First-principles data

When the (100) Nb2WTiO8 surface (space group Cmmm, #65) (6.8 Å thin film) is calculated with PBEsol+DMFT, the electronic heat capacity coefficient γ is 22.67 mJ/(mol K²). When a (110)-oriented surface of CoRu$_3$V$_4$ (space group P4/mmm) (4.2 Å slab) is calculated with PBEsol+DMFT, the electronic heat capacity coefficient γ is 34.504 mJ/(mol K²).